First-principles data

| Crystal | Space group | Theory | Remark | Result |
|---|---|---|---|---|
| HfRh3 | R-3m | optPBE-vdW | - | unit cell volume (hexagonal axes) 185.0 Å³; number of formula units Z 3 |
| Sr2IrBiO6 | P-1 | DFT-PBEsol | not the ground state | unit cell volume 141.0 Å³; number of atoms in the cell 10; volume per atom 14.10 Å³ |
| InRe5 | Cmmm | DFT-r2SCAN | - | unit cell volume (12 atoms) 186.1 Å³ |
| 3R-MoS2 | R3m | vdW-DF-cx | - | unit cell volume (hexagonal axes, Z = 3) 158.6 Å³ |
| LiGaGe | P63mc | DFT-r2SCAN | - | unit cell volume 102.3 Å³; number of formula units Z 2 |
| InPt2Th2 | Immm | DFT-r2SCAN | - | unit cell volume (10 atoms) 238.0 Å³ |
| RhRuSrSi2 | I-4m2 | DFT-PBEsol | - | unit cell volume 175.7 Å³; number of formula units Z 2 |
| GaSc2Sb | Cmcm | DFT-r2SCAN | - | unit cell volume 365.4 Å³; number of atoms in the cell 16 |